Computed values

compound	symmetry	system	theory	remark	result
MgPd5Pt6	Immm	-	r²SCAN	-	formation energy relative to the convex hull 22 meV atom⁻¹; atomization energy per atom 4.91 eV per atom; density of states at the Fermi level 1.49 per eV per atom; unenhanced Sommerfeld coefficient γ 42.1 mJ/(mol K²); crystal density 15.83 g/cm3; E_form (SOC) -0.218 eV per atom
Cu5Rh	P2/m	-	PBEsol+DMFT	-	electronic specific heat coefficient 10.386 mJ/(mol K²)
Ni4S	P-421c	(001) surface, 7.5 Å thick film	PBEsol+DMFT	-	electronic specific heat coefficient 76.20 mJ/(mol K²)
AlRh2Si	P4/mmm	-	PBEsol+DMFT	-	electronic specific heat coefficient 3.280 mJ/(mol K²)
CdCl8Fe2Rb	C2/m	-	r2SCAN+U+rVV10	-	formation energy relative to the convex hull 83 meV atom⁻¹; density of states at the Fermi level 0.68 per eV per atom; unenhanced Sommerfeld coefficient γ 19.2 mJ/(mol K²); crystal density 2.95 g/cm3
DyRuAsO	P4/nmm	-	PBEsol+DMFT	-	electronic specific heat coefficient 2.636 mJ/(mol K²)
MgMnF6	R-3	-	a learned potential, harmonic, at constant volume, without any electrons' part, on a structure that the potential relaxed and DFT didn't	-	constant-volume heat capacity C_V at 298 K (MLIP, harmonic approximation) 155.2 J/(mol K)
Y3Ni5Si	Imma	-	r²SCAN	-	formation energy relative to the convex hull 49 meV atom⁻¹; atomization energy per atom 4.96 eV per atom; density of states at the Fermi level 0.58 per eV per atom; unenhanced Sommerfeld coefficient γ 12.42 mJ/(mol K²); crystal density 6.67 g/cm3
a-C58H37Si5 (2.459 g/cc)	-	-	r2SCAN+rVV10	a learned potential made the glass; the glass is under strong stress	vibrational entropy S_vib at 300 K 0.535 k_B per atom; vibrational zero-point energy 221 meV atom⁻¹
LaNNiP	P4/nmm	-	r²SCAN	-	formation energy relative to the convex hull 0.0 meV atom⁻¹; atomization energy per atom 5.49 eV per atom; density of states at the Fermi level 0.34 per eV per atom; unenhanced Sommerfeld coefficient γ 3.24 mJ/(mol K²); crystal density 6.86 g/cm3
Ba6SeS5	C2/m	-	r2SCAN+rVV10	-	molar heat capacity at constant volume at 50 K 126 J/(mol K); molar heat capacity at constant volume at 100 K 224 J/(mol K); molar heat capacity at constant volume at 200 K 277 J/(mol K); molar heat capacity at constant volume at 298 K 289 J/(mol K); molar heat capacity at constant volume at 600 K 296 J/(mol K); molar heat capacity at constant volume at 1000 K 299 J/(mol K)
Cu3Sn with Ga on 1 of 10 Sn sites	-	-	r²SCAN	-	volume change on formation from the elements -9.33 %; formation energy (E_form) -0.0098 eV/atom; ΔE vs. competing phases 0.0230 eV/atom
ScTi2N	Cmmm	-	r2SCAN+DMFT at 600 K with a fixed double counting	-	magnetic-ion PDOS normalized to the total DOS at the poorer DMFT gap edge (0 when the gap is absent or determined by a wide band) 0.00 %; electronic heat capacity coefficient by DMFT 9.36 mJ/(mol K²)
Ca3CuAl3Sn2	P-62m	-	r²SCAN	-	formation energy relative to the convex hull 68 meV atom⁻¹; atomization energy per atom 3.51 eV per atom; density of states at the Fermi level 0.25 per eV per atom; unenhanced Sommerfeld coefficient γ 5.40 mJ/(mol K²); crystal density 4.09 g/cm3; E_form (SOC) -0.462 eV per atom
Bi4Pd15V	P4/mmm	-	r²SCAN	-	formation energy relative to the convex hull 24 meV atom⁻¹; atomization energy per atom 3.99 eV per atom; density of states at the Fermi level 0.58 per eV per atom; unenhanced Sommerfeld coefficient γ 27.4 mJ/(mol K²); crystal density 12.32 g/cm3; E_form (SOC) -0.180 eV per atom
B3Nb2	Imm2	-	PBEsol+DMFT	-	electronic specific heat coefficient 7.520 mJ/(mol K²)